tetragonal strontium titanium trioxide (space group I4/mcm), F_O defect by HSE (remark: sensitive to the host's soft mode; the perfect host can distort, which the reference lacks; shallow levels aren't counted) => q (only stable state) 1 e
CuAu-I ordered InGaAs2 (space group P-4m2), (H_i + H_i) complex, chemically ordered alloy by HSE (remark: shallow levels aren't counted) => q (only stable state) 0 e